First-principles data

When AgInSbSe$_4$ [Imma] is calculated with r²SCAN+rVV10, the one-dimensional rms displacement of Ag atoms at 0 K is 0.051 Å, the one-dimensional rms displacement of In atoms at 0 K is 0.046 Å, the one-dimensional rms displacement of Sb atoms at 0 K is 0.043 Å and the one-dimensional rms displacement of Se atoms at 0 K is 0.047 Å.
When SrMnO(BO3) [Pnma] is calculated with r²SCAN+U, the Sr-projected ⟨ω$_{ph}$⟩ is 143 1/cm, the Mn-projected ⟨ω$_{ph}$⟩ is 280 1/cm, the B-projected ⟨ω$_{ph}$⟩ is 876 1/cm and the O-projected ⟨ω$_{ph}$⟩ is 475 1/cm.
When V$_2$OF$_8$ [P2/c] is calculated with r²SCAN+rVV10, the electron mass parallel to the c-axis is 4.7 m_0.
When Mg(0001) on ZrC(001) (rock salt structure) is calculated with r²SCAN+rVV10, the interface separation energy is 1.53 J/m², the W$_{ad}$ (capped at 2γ_metal) is 1.33 J/m², the contact angle θ is 0 ° and the interfacial separation is 2.44 Å.